Simulation summary

crystal, symmetry, theory, Cv(50 K) [J/(mol K)], Cv(100 K) [J/(mol K)], Cv(200 K) [J/(mol K)], Cv(298 K) [J/(mol K)], Cv(600 K) [J/(mol K)], Cv(1000 K) [J/(mol K)], experiment
LiOH, P4/nmm, r2SCAN+rVV10, 4.8, 14.4, 35.1, 47.4, 60.6, 65.4, heat capacity 49.6 J/(mol K) (298 K)
Al₂Cs₃F₉, P6₃/mmc, DFT (r2SCAN), 95, 167, 251, 291, 332, 343, -
PdN₂O₆, P2₁/c, r2SCAN+rVV10, 28.8, 65.7, 108.0, 135.0, 183.6, 206.1, -
ilmenite BiNaO₃, -, DFT (r2SCAN), 19.0, 47.0, 83.0, 101.0, 117.5, 122.0, -
Mn₄Y₈Ba₅O₂₁, I4/m, r2SCAN+U, 152, 391, 680, 802, 904, 931, -
MoMg₃N₃, Cmcm, DFT (r2SCAN), 11.2, 46.2, 105.0, 133.7, 161.7, 170.1, -
orthorhombic ZrCaO₃, Pnma, DFT (r2SCAN), 13.0, 41.5, 81.5, 100.0, 117.5, 122.0, "heat capacity 96.57 J/(mol K) (perovskite, 298.15 K)"
VGaMgO₄, P4₁22, r2SCAN+U, 7.7, 35.7, 93.8, 126.7, 159.6, 169.4, -
InMg₂AgS₄, Cm, DFT (r2SCAN), 55.2, 105.6, 160.8, 180.0, 194.4, 197.6, -
botallackite (Cu₂O₃H₃Cl), -, r2SCAN+rVV10, 28.8, 63.9, 110.7, 140.4, 179.1, 195.3, -
CuMgLaP₂, P3m1, DFT (r2SCAN), 32.5, 70.5, 103.5, 114.0, 122.0, 123.5, -
Ba₃As₂O, Pbam, r2SCAN+rVV10, 71.4, 112.2, 136.8, 143.4, 148.2, 148.8, -
CuSi₂P₃, Imm2, DFT (r2SCAN), 18.6, 52.2, 100.8, 123.0, 142.2, 147.0, -
ν-DyBO₃, P1̄, DFT (r2SCAN), 13.5, 35.5, 64.5, 81.0, 106.5, 117.0, -
monoclinic Cr₃Te₄, -, r2SCAN+rVV10, 65.8, 125.3, 159.6, 167.3, 172.9, 173.6, -
2H-WTe₂, P6₃/mmc, r2SCAN+rVV10, 25.5, 51.9, 67.5, 71.4, 74.1, 74.4, -